DFT results

| compound | space group | method | result |
|---|---|---|---|
| samarium platinum germanide (SmPt2Ge2) | P4/nmm | r²SCAN | unit cell volume 187.2 Å³; number of formula units Z 2 |
| copper carbide (CuC) | P-3m1 | r2SCAN+rVV10 | unit cell volume (Z = 40) 678.4 Å³ |
| NiAgRu6 | P2/m | GGA-PBEsol | cell volume V (8 atoms) 107.6 Å³; volume per atom 13.45 Å³ |
| cesium copper fluoride (CsCuF3) | I4/mcm | r2SCAN+rVV10 | conventional cell volume 315.0 Å³; number of formula units Z 4 |
| Pt-Ag-Cu compound PtAgCu2 | R3m | GGA-PBEsol | cell volume (hexagonal axes) 164.9 Å³; number of atoms in the cell 12 |
| Cd4STe3 | Pmm2 | SevenNet-l3i5 (machine-learned potential) | unit cell volume 268.6 Å³; number of atoms in the cell 8 |
| Ta-V-Co-Mo compound Ta2VCo2Mo | C2/m | GGA-PBEsol | unit-cell volume (12 atoms) 166.6 Å³ |
| sodium manganese bromide (NaMn5Br12) | C2/m | r2SCAN+U+rVV10 | volume of the conventional unit cell 974.9 Å³; number of formula units Z 2; volume per atom 27.08 Å³ |
| KCl (muriate of potash) | P6_3/mmc | r²SCAN | cell volume 154.4 Å³; number of formula units Z 2 |
| neodymium iron cobalt silicide (Nd2Fe3CoSi4) | P-4m2 | GGA-PBE | unit cell volume 156.7 Å³; number of atoms in the cell 10; volume per atom 15.67 Å³ |
| Zr3Ge3N8 | C2 | PET-MAD-S 1.6 (machine-learned potential) | unit cell volume 354.1 Å³; number of atoms in the cell 28 |
| oxammite (C2H10N2O5) | - | rVV10 | volume of the unit cell 307.3 Å³; number of formula units Z 2 |